Computed values

Task: estimate the r²SCAN result for Ba2MgSn (space group Fm-3m).
Answer: energy above hull (E_hull) 126 meV atom⁻¹, cohesive energy Ec 2.72 eV atom⁻¹, N(EF) 0.18 per eV per atom, bare Sommerfeld coefficient 1.72 mJ/(mol K²), volumetric mass density 4.44 g/cm³ and formation enthalpy with spin-orbit coupling -0.464 eV atom⁻¹

Q: What does r²SCAN give for MnCo2ZnN (space group P4/mmm)?
A: The energy above hull (E_hull) is 87 meV atom⁻¹, the cohesive energy Ec is 3.96 eV atom⁻¹, the N(EF) is 0.53 per eV per atom, the bare Sommerfeld coefficient is 6.20 mJ/(mol K²) and the volumetric mass density is 7.68 g/cm³.

Task: estimate the r²SCAN result for La2Ru2Ga2C (space group C2/m).
Answer: energy above hull (E_hull) 0.0 meV atom⁻¹, cohesive energy Ec 5.42 eV atom⁻¹, N(EF) 0.44 per eV per atom, bare Sommerfeld coefficient 7.21 mJ/(mol K²) and volumetric mass density 7.49 g/cm³

Q: What does r2SCAN+rVV10 give for NaPu4Br10 (space group I4/m)?
A: The energy above hull (E_hull) is 4 meV atom⁻¹, the cohesive energy Ec is 3.92 eV atom⁻¹, the N(EF) is 0.95 per eV per atom, the bare Sommerfeld coefficient is 33.6 mJ/(mol K²), the volumetric mass density is 6.43 g/cm³ and the formation enthalpy with spin-orbit coupling is -1.787 eV atom⁻¹.

Q: What does r²SCAN give for Ca2Ir3PtGe4 (space group P-4m2)?
A: The energy above hull (E_hull) is 58 meV atom⁻¹, the cohesive energy Ec is 5.38 eV atom⁻¹, the N(EF) is 0.54 per eV per atom, the bare Sommerfeld coefficient is 12.7 mJ/(mol K²), the volumetric mass density is 10.5 g/cm³ and the formation enthalpy with spin-orbit coupling is -0.694 eV atom⁻¹.

Q: What does r2SCAN+rVV10 give for Mg2HgSe3 (space group Cc)?
A: The phonon entropy Sph(50 K) is 44.4 J/(mol K), the phonon entropy Sph(100 K) is 96.0 J/(mol K), the phonon entropy Sph(200 K) is 175.8 J/(mol K), the phonon entropy Sph(298 K) is 229.8 J/(mol K), the phonon entropy Sph(600 K) is 330.6 J/(mol K) and the phonon entropy Sph(1000 K) is 406.2 J/(mol K).

Task: estimate the r²SCAN result for Sc3Se2S2 (space group C2/m).
Answer: energy above hull (E_hull) 14 meV atom⁻¹, cohesive energy Ec 5.38 eV atom⁻¹, N(EF) 0.35 per eV per atom, bare Sommerfeld coefficient 5.81 mJ/(mol K²) and volumetric mass density 3.89 g/cm³

Task: estimate the r²SCAN result for Pd3Sn with Pb on 2 of 5 Sn sites.
Answer: relative formation volume -11.3 %, heat of formation (ΔH_form) -0.455 eV/atom and reaction energy for formation from competing phases 0.00089 eV/atom

Task: estimate the r2SCAN, harmonic result for calcite-type InBO3.
Answer: band-edge frequency ratio f_upper/f_lower of the first phononic bandgap calculated with r2SCAN (1 if no gap exists) 1.07, E_ZPE (r2SCAN) 97.5 meV atom⁻¹ and S_vib(298 K, r2SCAN) 76.5 J/(mol K)

Q: What does PBEsol+DMFT give for Ir4Co (space group I4/m)?
A: The electronic specific heat coefficient is 20.935 mJ/(mol K²).

Q: What does r²SCAN give for Ba2Cu4GaGe3 (space group P-4m2)?
A: The energy above hull (E_hull) is 102 meV atom⁻¹, the cohesive energy Ec is 3.71 eV atom⁻¹, the N(EF) is 0.48 per eV per atom, the bare Sommerfeld coefficient is 11.3 mJ/(mol K²) and the volumetric mass density is 6.77 g/cm³.

Task: estimate the r²SCAN result for La2MnFeSi4 (space group Amm2).
Answer: energy above hull (E_hull) 15 meV atom⁻¹, cohesive energy Ec 4.91 eV atom⁻¹, N(EF) 0.42 per eV per atom, bare Sommerfeld coefficient 7.92 mJ/(mol K²) and volumetric mass density 5.45 g/cm³

Task: estimate the r²SCAN result for YNi5 (space group P6/mmm).
Answer: Cv (T = 50 K) 32.4 J/(mol K), Cv (T = 100 K) 86.4 J/(mol K), Cv (T = 200 K) 127.8 J/(mol K), Cv (T = 298 K) 139.2 J/(mol K), Cv (T = 600 K) 147.0 J/(mol K) and Cv (T = 1000 K) 148.8 J/(mol K)

Task: estimate the PBEsol+DMFT result for TiIrCuIn (space group F-43m).
Answer: electronic specific heat coefficient 8.584 mJ/(mol K²)

Q: What does r²SCAN give for ScS (space group P-6m2)?
A: The entropy at 298.15 K is 52.42 J/(mol K).

Task: estimate the r²SCAN result for MnPt3Cu (space group Cmcm).
Answer: energy above hull (E_hull) 32 meV atom⁻¹, cohesive energy Ec 5.24 eV atom⁻¹, N(EF) 0.48 per eV per atom, bare Sommerfeld coefficient 5.65 mJ/(mol K²), volumetric mass density 16.36 g/cm³ and formation enthalpy with spin-orbit coupling -0.390 eV atom⁻¹

Task: estimate the PBEsol+DMFT result for the (100) surface of Zr2Co2Al (space group Immm) (6.0 Å film).
Answer: electronic specific heat coefficient 13.945 mJ/(mol K²)

Q: What does r2SCAN+U+rVV10 give for Hg3VS2F6 (space group C2/m)?
A: The phonon entropy Sph(50 K) is 68 J/(mol K), the phonon entropy Sph(100 K) is 151 J/(mol K), the phonon entropy Sph(200 K) is 283 J/(mol K), the phonon entropy Sph(298 K) is 380 J/(mol K), the phonon entropy Sph(600 K) is 574 J/(mol K) and the phonon entropy Sph(1000 K) is 724 J/(mol K).

Q: What does r²SCAN give for MnRh4Sn2 (space group R-3m)?
A: The energy above hull (E_hull) is 71 meV atom⁻¹, the cohesive energy Ec is 4.93 eV atom⁻¹, the N(EF) is 0.35 per eV per atom, the bare Sommerfeld coefficient is 5.88 mJ/(mol K²), the volumetric mass density is 10.06 g/cm³ and the formation enthalpy with spin-orbit coupling is -0.425 eV atom⁻¹.

Q: What does r²SCAN give for Nb12IrSn3 (space group Pmmm)?
A: The energy above hull (E_hull) is 10 meV atom⁻¹, the cohesive energy Ec is 6.16 eV atom⁻¹, the N(EF) is 0.84 per eV per atom, the bare Sommerfeld coefficient is 31.5 mJ/(mol K²), the volumetric mass density is 9.48 g/cm³ and the formation enthalpy with spin-orbit coupling is -0.286 eV atom⁻¹.

Task: estimate the harmonic phonons (r2SCAN+U, with PBEsol+U's Born charges) result for ZnMnO2 (space group I-42d).
Answer: upper limit over lower limit of the lowest-frequency gap in the r2SCAN+U phonon spectrum (set to 1 without a gap) 1.45, E_ZPE (r²SCAN+U) 57.2 meV atom⁻¹, r2SCAN+U vibrational entropy S_vib at 298 K 91.2 J/(mol K) and harmonic lattice specific heat at T = 298 K at the r²SCAN+U level 80.8 J/(mol K)

Q: What does PBEsol+DMFT give for TaNbN (space group P-3m1)?
A: The electronic specific heat coefficient is 2.901 mJ/(mol K²).

Task: estimate the r2SCAN, harmonic result for LaCuSi3 (space group I4mm).
Answer: band-edge frequency ratio f_upper/f_lower of the first phononic bandgap calculated with r2SCAN (1 if no gap exists) 1.06, E_ZPE (r2SCAN) 36.4 meV atom⁻¹ and S_vib(298 K, r2SCAN) 154.0 J/(mol K)

Q: What does r²SCAN give for Hf4Sb3 (space group I-43d)?
A: The energy above hull (E_hull) is 67 meV atom⁻¹, the cohesive energy Ec is 5.24 eV atom⁻¹, the N(EF) is 0.65 per eV per atom, the bare Sommerfeld coefficient is 10.71 mJ/(mol K²), the volumetric mass density is 11.46 g/cm³ and the formation enthalpy with spin-orbit coupling is -0.522 eV atom⁻¹.

Q: What does r2SCAN+rVV10 give for amorphous Si85O9H6 at 2.171 g/cm³ (remark: a learned potential made the glass)?
A: The vibrational entropy (300 K) is 2.33 k_B per atom and the energy of zero-point motion is 70.8 meV atom⁻¹.

Q: What does r2SCAN+U+rVV10 give for ZnNi2O3(O2) (space group Pmmn)?
A: The energy above hull (E_hull) is 325 meV atom⁻¹, the N(EF) is 0.14 per eV per atom, the bare Sommerfeld coefficient is 2.64 mJ/(mol K²) and the volumetric mass density is 3.96 g/cm³.

Task: estimate the r²SCAN result for YCo5P3 (space group Pnma).
Answer: energy above hull (E_hull) 0.0 meV atom⁻¹, cohesive energy Ec 4.98 eV atom⁻¹, N(EF) 0.38 per eV per atom, bare Sommerfeld coefficient 8.01 mJ/(mol K²) and volumetric mass density 7.29 g/cm³

Task: estimate the r²SCAN result for HfZr2C2 (space group C2/c).
Answer: energy above hull (E_hull) 54 meV atom⁻¹, cohesive energy Ec 7.44 eV atom⁻¹, N(EF) 0.45 per eV per atom, bare Sommerfeld coefficient 5.35 mJ/(mol K²), volumetric mass density 8.26 g/cm³ and formation enthalpy with spin-orbit coupling -0.847 eV atom⁻¹

Q: What does r²SCAN give for Ta4N5 (space group I4/m)?
A: The mass-specific heat capacity at room temperature is 0.215 J/g·K and the electronic part of the specific heat is 0.9 J/(mol K).

Q: What does r²SCAN give for SnSiF6 (space group C2/c)?
A: The Cv (T = 50 K) is 40.0 J/(mol K), the Cv (T = 100 K) is 75.2 J/(mol K), the Cv (T = 200 K) is 126.4 J/(mol K), the Cv (T = 298 K) is 155.2 J/(mol K), the Cv (T = 600 K) is 185.6 J/(mol K) and the Cv (T = 1000 K) is 194.4 J/(mol K).

Task: estimate the r²SCAN result for Ag2ZnGa8 (space group C2/m).
Answer: energy above hull (E_hull) 102 meV atom⁻¹, cohesive energy Ec 2.63 eV atom⁻¹, N(EF) 0.30 per eV per atom, bare Sommerfeld coefficient 7.8 mJ/(mol K²) and volumetric mass density 6.75 g/cm³

Q: What does PBEsol+DMFT give for La3Mo2WN6 (space group C2/m)?
A: The electronic specific heat coefficient is 11.14 mJ/(mol K²).